First-principles data

| formula | symmetry | functional | remark | bulk/shear modulus ratio | longitudinal wave velocity [km s⁻¹] | S-wave velocity V_S [km s⁻¹] | mean acoustic wave velocity [km s⁻¹] | T_Debye [K] | κ_L,min [W/m·K] |
|---|---|---|---|---|---|---|---|---|---|
| Sr2YCu2NbO8 | P4/mmm, #123 | r2SCAN | - | 1.92 | 6.61 | 3.67 | 4.08 | 524 | 1.4 |
| YSc2RhGa3Ge2 | Amm2 | r2SCAN | metallic, and in good metals electrons carry most of the heat | 1.52 | 5.52 | 3.27 | 3.62 | 412 | 0.98 |